r2SCAN with HSE06 band edges gives Er on Hg's site in HgCdO2 (R-3m) an unpaired electron count excluding 4f shells at charge +1 of 0.00 and an unpaired electron count excluding 4f shells at charge 0 of 1.